Computed values

When the Ru-Ir compound RuIr<sub>5</sub> (space group #65) is calculated with DFT-r2SCAN, the longest Ru bond length in the first coordination shell is 2.710 Å.